[r²SCAN] monoclinic La5Ni5Cu2 (space group #12): unit cell volume = 505.9 Å³, number of atoms in the cell = 24
[r²SCAN] cubic Li2CuSb (space group #216): unit cell volume (16 atoms) = 249.8 Å³, volume per atom = 15.61 Å³